## hexagonal PuRhAl intermetallic (space group P-62m, no. 189)
r²SCAN results
remark: not the ground state
magnetic moment: 5.08 μB/formula unit

## triclinic thallium mercury niobium telluride (Tl16Hg7NbTe16) (space group P1, no. 1)
r2SCAN+rVV10 results
magnetic moment: 0.00 μB/formula unit

## orthorhombic potassium yttrium zirconium oxide (KYZrO4) (space group Pmmn, no. 59)
r²SCAN results
magnetic moment: 0.00 μB/formula unit

## trigonal Ir3Sn2Bi2 intermetallic (space group P-3m1, no. 164)
r²SCAN results
magnetic moment: 0.00 μB/formula unit

## trigonal potassium chromium fluoride (KCrF3) (space group P3121, no. 152)
r2SCAN+U results
magnetic moment: 4.0 μB/formula unit

## tetragonal Fe6GaIn intermetallic (space group P4/mmm, no. 123)
r2SCAN+SOC results
remark: another spin order may be lower
magnetic moment: 15.08 μB/formula unit

## orthorhombic MnNi5Zn6 intermetallic (space group Immm, no. 71)
r²SCAN results
magnetic moment: 3.67 μB/formula unit

## CoTaO4 (space group I41md)
r²SCAN results
magnetic moment: 0.00 μB/formula unit

## trigonal calcium titanium ruthenium oxide (CaTiRuO6) (space group P-3, no. 147)
r²SCAN results
magnetic moment: 2.00 μB/formula unit

## orthorhombic TlV2SbO8 (space group Pnma, no. 62)
HSE06 results
magnetic moment: 0.00 μB/formula unit

## tetragonal HfFeAl5 intermetallic (space group P4/mmm, no. 123)
r²SCAN results
magnetic moment: 0.00 μB/formula unit

## tetragonal vanadium fluoride (VF5) (space group I4/m, no. 87)
r2SCAN+U+rVV10 results
magnetic moment: 0.00 μB/formula unit